Calculated properties

ZnSc8Hf7N16 (R-3m) / r²SCAN / bulk modulus: 238 GPa